| Formula | Space group | Theory | Result |
|---|---|---|---|
| Cs6GaAs3 | P21/m | r2SCAN+rVV10 | mean Bader basin volume (Cs) 36.8 Å³; mean Bader basin volume (Ga) 21.3 Å³; mean Bader basin volume (As) 43.8 Å³ |
| MoBa$_{2}$O$_{4}$ | Immm, No. 71 | r2SCAN+U | mean Bader basin volume (Ba) 23.1 Å³; mean Bader basin volume (Mo) 10.3 Å³; mean Bader basin volume (O) 13.6 Å³ |
| P$_{2}$N$_{7}$H$_{12}$Cl | P$\bar{1}$, No. 2 | r2SCAN+rVV10 | mean Bader basin volume (P) 3.4 Å³; mean Bader basin volume (N) 17.6 Å³; mean Bader basin volume (H) 3.3 Å³; mean Bader basin volume (Cl) 33.1 Å³ |
| U$_{3}$NaCs$_{3}$S$_{8}$ | R$\bar{3}$m, No. 166 | r2SCAN+rVV10 | mean Bader basin volume (Cs) 37.4 Å³; mean Bader basin volume (Na) 9.2 Å³; mean Bader basin volume (U) 19.9 Å³; mean Bader basin volume (S) 33.2 Å³ |